Computed values

With r2SCAN + SOC, we obtain for KGeVSe3 (P21/m) a μ_orb of V (spins ∥ b) of -0.017 μ_B.
With r2SCAN + SOC, we obtain for Co8Mn3Si5 (Pm-3m) a μ_orb of Mn (spins ∥ a) of 0.011 μ_B and a μ_orb of Co (spins ∥ a) of 0.019 μ_B.
With r2SCAN + SOC, we obtain for GaCo3Nb2 (P63/mmc) an orbital magnetic moment of cobalt with spins along c of 0.071 μ_B and a μ_orb of Co (spins ∥ a) of 0.088 μ_B.
Calculations on Y2Co2Zn3 (C2/m) with r2SCAN + SOC yield a μ_orb of Co (spins ∥ b) of 0.066 μ_B.
With r2SCAN + SOC, we obtain for MnBr2Cl2 (C2/c) a Br orbital magnetic moment (spin quantization axis along [0.04 0 1]) of -0.004 μ_B.
Calculations on Fe2TiB2 (I4/mmm) with r2SCAN + SOC yield an orbital magnetic moment of titanium with spins along c of -0.001 μ_B and an orbital magnetic moment of iron with spins along c of 0.032 μ_B.
Calculations on Fe9Mo2Nb (R-3m) with r2SCAN + SOC yield an orbital magnetic moment of niobium with spins along c of -0.024 μ_B and a μ_orb of Nb (spins ∥ a) of -0.008 μ_B.
With r2SCAN + SOC, we obtain for Pt4NiCo3 (I4/mmm) an orbital magnetic moment of nickel with spins along c of 0.039 μ_B.
With r2SCAN + SOC, we obtain for LaCu3Cr4O12 (Im-3) a μ_orb of Cr (spins ∥ a) of -0.022 μ_B.
Calculations on IrCoTiSc (F-43m) with r2SCAN + SOC yield a μ_orb of Sc (spins ∥ a) of -0.011 μ_B, a μ_orb of Ti (spins ∥ a) of -0.030 μ_B, a μ_orb of Co (spins ∥ a) of 0.033 μ_B and a μ_orb of Ir (spins ∥ a) of 0.020 μ_B.
With r2SCAN + SOC, we obtain for ScFeRu (Imma) a μ_orb of Sc (spins ∥ a) of -0.004 μ_B and an orbital magnetic moment of scandium with spins along c of -0.004 μ_B.
With r2SCAN + SOC, we obtain for La2VAgN (P4/mmm) an orbital magnetic moment of lanthanum with spins along c of 0.000 μ_B, an orbital magnetic moment of vanadium with spins along c of -0.048 μ_B and a μ_orb of V (spins ∥ a) of -0.032 μ_B.
Calculations on Co2LaBC (Cmcm) with r2SCAN + SOC yield a μ_orb of Co (spins ∥ b) of 0.041 μ_B and a μ_orb of Co (spins ∥ a) of 0.036 μ_B.
With r2SCAN + SOC, we obtain for IrRuMn2Ti2Si2 (P-4m2) an orbital magnetic moment of titanium with spins along c of -0.002 μ_B, an orbital magnetic moment of ruthenium with spins along c of 0.010 μ_B, an orbital magnetic moment of iridium with spins along c of 0.011 μ_B, a μ_orb of Ti (spins ∥ a) of -0.002 μ_B, a μ_orb of Ru (spins ∥ a) of 0.010 μ_B and a μ_orb of Ir (spins ∥ a) of 0.011 μ_B.
Calculations on CoRhPt2 (Cmmm) with r2SCAN + SOC yield a μ_orb of Co (spins ∥ b) of 0.099 μ_B and a μ_orb of Pt (spins ∥ a) of 0.049 μ_B.
With r2SCAN + SOC, we obtain for Ti2CoTe4 (C2/m) a μ_orb of Co (spins ∥ b) of 0.073 μ_B and a μ_orb of Ti (spins ∥ b) of -0.008 μ_B.
With r2SCAN + SOC, we obtain for RuCo2Ta (P4/mmm) an orbital magnetic moment of cobalt with spins along c of 0.073 μ_B and a μ_orb of Co (spins ∥ a) of 0.074 μ_B.
Calculations on NbCrMnAl (F-43m) with r2SCAN + SOC yield a μ_orb of Nb (spins ∥ a) of -0.016 μ_B, a μ_orb of Cr (spins ∥ a) of -0.012 μ_B, a μ_orb of Mn (spins ∥ a) of 0.008 μ_B and a μ_orb of Al (spins ∥ a) of 0.003 μ_B.
With r2SCAN + SOC, we obtain for CuNi5S8 (F-43m) a μ_orb of Cu (spins ∥ a) of 0.006 μ_B.
Calculations on CoZr4 (I4/m) with r2SCAN + SOC yield an orbital magnetic moment of cobalt with spins along c of 0.054 μ_B and a μ_orb of Co (spins ∥ a) of 0.053 μ_B.
With r2SCAN + SOC, we obtain for Fe8VTi3 (R3m) an orbital magnetic moment of vanadium with spins along c of -0.056 μ_B and a μ_orb of V (spins ∥ a) of -0.052 μ_B.
With r2SCAN + SOC, we obtain for LaFe2Ni3 (P6/mmm) an orbital magnetic moment of iron with spins along c of 0.034 μ_B, an orbital magnetic moment of nickel with spins along c of 0.042 μ_B and a μ_orb of Ni (spins ∥ a) of 0.045 μ_B.
Calculations on Pt8NiW2 (C2/m) with r2SCAN + SOC yield a μ_orb of W (spins ∥ b) of -0.003 μ_B.
Calculations on AlFe4Sc (F-43m) with r2SCAN + SOC yield a μ_orb of Sc (spins ∥ a) of -0.003 μ_B and a μ_orb of Fe (spins ∥ a) of 0.038 μ_B.